First-principles data

According to r²SCAN, AlC2SbZr4 [#187] has a shortest Zr–C bond length of 2.31 Å, a shortest Zr–Sb bond length of 3.04 Å and a shortest Zr–Al bond length of 3.05 Å. At the r²SCAN level, Ag2Cl6LiZn [#1] shows a shortest Zn–Cl bond length of 2.27 Å, a shortest Li–Cl bond length of 2.36 Å and a shortest Ag–Cl bond length of 2.47 Å. At the r²SCAN+rVV10 level, C11H14ClNO3S [#2] shows a shortest H–N bond length of 1.02 Å, a shortest C–H bond length of 1.08 Å, a shortest C–O bond length of 1.21 Å, a smallest carbon–carbon separation d_min of 1.39 Å, a shortest O–S bond length of 1.43 Å and a shortest C–Cl bond length of 1.73 Å. At the r²SCAN level, In4MnS8Tl [#160] shows a shortest Mn–S bond length of 2.49 Å, a shortest In–S bond length of 2.55 Å and a shortest Tl–S bond length of 2.63 Å. According to r²SCAN, Ga2Ge2Mg [#164] has a shortest Ga–Ge bond length of 2.51 Å and a shortest Mg–Ge bond length of 2.88 Å. According to r²SCAN+rVV10, GaMnSe4Tl2 [#82] has a shortest Ga–Se bond length of 2.41 Å, a shortest Mn–Se bond length of 2.42 Å and a shortest Tl–Se bond length of 3.16 Å. At the r²SCAN level, AgAlSc4 [#12] shows a shortest Sc–Ag bond length of 2.95 Å and a shortest Sc–Al bond length of 2.95 Å. According to r²SCAN, AuSi2Y [#11] has a smallest silicon–silicon separation d_min of 2.34 Å, a shortest Au–Si bond length of 2.41 Å and a shortest Y–Si bond length of 2.99 Å.